Computed values

According to r²SCAN, orthorhombic Ga₃Co₂Eu [Cmcm, orthorhombic] has a R(450 nm) of 47 %, a R(550 nm) of 52 %, a R(633 nm) of 52 % and a R(650 nm) of 52 %. According to PET-OMAD-S (machine-learned potential), monoclinic AlAu₂ [C2/c, monoclinic] has a formation enthalpy of -0.32 eV per atom. Experiment gives AlAu2 (γ) a formation enthalpy of -104.7 kJ/mol, or -0.3617 eV/atom. At the r2SCAN+rVV10 shifted to the HSE06 gap level, monoclinic C₄H₈AgNO₃S₂ [P2₁/c, monoclinic] shows a lowest photon energy with direct absorption coefficient α_dir ≥ 1 μm⁻¹ of 4.01 eV, a calculated absorption threshold measured from the band-gap energy of 0.14 eV, a lowest photon energy with direct absorption coefficient α_dir ≥ 10 μm⁻¹ of 4.12 eV, a direct absorption coefficient at 589 nm of 0.00 per μm and a limiting efficiency of a 0.5-micrometre-thick solar cell based on the direct absorption spectrum of 0.0 %. At the BLYP level, monoclinic ordered Zn₀.₅Cd₀.₅Se₂ [P2₁/c, monoclinic] shows a direction-averaged hole mass mh (harmonic mean) of 0.533 m_e. At the r2SCAN+rVV10 level, Rb3HCl2 [P-3m1] shows an average volume per atom of 32.4 Å^3/atom. According to HSE06, monoclinic Ca₅N₂S₂ [C2/m, monoclinic] has a calculated E_gap of 2.42 eV. At the r2SCAN+rVV10 level, the (113) surface of LaSc3S6 [P21/m] shows a γ_surf of 0.87 J m⁻². At the PET-OMat-S (machine-learned potential) level, rhombohedral IrAgS₂ [R3̄m, rhombohedral] shows a C44 of 6.37 GPa and a VRH Poisson's ratio of 0.391. At the r2SCAN+rVV10 level, rhombohedral AlF₃(112̄0) with a hexagonal AuSn(101̄0) overlayer shows a minimum atom–atom distance between film and substrate of 3.04 angstrom and an interface dipole potential of -0.34 eV. At the r2SCAN+U level, tetragonal NiBa₂F₆ [I4/mmm, tetragonal] shows a 5p orbital population per Ba atom (occupied states) of 5.9, a centre of gravity of the occupied Ba 5p states with respect to the top of the valence band of -9.39 eV, a 3d orbital population per Ni atom (occupied states) of 8.2, a centre of gravity of the occupied Ni 3d states with respect to the top of the valence band of -1.57 eV, a 2p orbital population per F atom (occupied states) of 5.8 and a centre of gravity of the occupied F 2p states with respect to the top of the valence band of -2.21 eV. At the r²SCAN level, hexagonal BiNiY [P6₃/mmc, hexagonal] shows a wavenumber of the lowest-lying optical phonon at the Brillouin zone centre (negative if imaginary) of -91.03 cm-1. At the r²SCAN level, cubic Rh₄GaLiO₈ [F4̄3m, cubic] (remark: signs depend on the cell's orientation) shows a lattice contribution to the linear electro-optic coefficient r41 of -0.31 pm/V. According to r2SCAN+U, CaNiSbO(PO4)2 [Pnma] has a magnitude of the spin contribution to the nickel magnetic moment in the presence of SOC of 1.73 μ_B. At the r²SCAN level, monoclinic CsSbS₂ [P2₁/c, monoclinic] (remark: without LO-TO splitting) shows a maximum zone-center phonon frequency (no LO-TO splitting) of 381 cm-1. According to r²SCAN, rhombohedral Zn₁₅Ag₂Ba₂ [R3̄m, rhombohedral] has a shortest Zn–Zn distance of 2.63 angstrom, a shortest Ag–Zn bond length of 2.82 angstrom and a shortest Ba–Ag bond length of 3.22 angstrom. According to r2SCAN+rVV10, the orthorhombic ordered BaSn₀.₅Ge₀.₅ (010) surface [Amm2, orthorhombic] (film 5.2 angstroms in thickness) has a work function of 1.96 eV.